{"compound": "Cd2HgSe3", "space_group": "Cc, no. 9", "system": "biaxial ε∥ = +0.75%, (001) plane", "method": "MACE-MPA-0 (machine-learned potential)", "cell volume per atom [Å3/atom]": 30.8}